First-principles data

PtSi on Si(110), with segregated O / r2SCAN meta-GGA / specific interfacial energy -0.36 J m⁻²
NiSi/Si(001) Schottky contact, with segregated Sr / r2SCAN meta-GGA / specific interfacial energy 1.13 J m⁻²
HfC on Ge(001) / r2SCAN meta-GGA / specific interfacial energy 1.11 J m⁻²
WB/GaSb(001) Schottky contact / r2SCAN meta-GGA / specific interfacial energy 1.79 J m⁻²